formula; space group; method; unit cell volume [Å³]; number of atoms in the cell; volume per atom [Å³]
RuMgH8; I-4; r²SCAN+rVV10; 158.8; 20; 7.940